Simulation summary

HSE06 predicts that MoLiCs2Br6 (No. 225) has a computed band gap of 3.0 eV.